Calculated properties

r2SCAN predicts that Rh has a root-mean-square displacement of Rh along one axis at 298 K of 0.059 Å.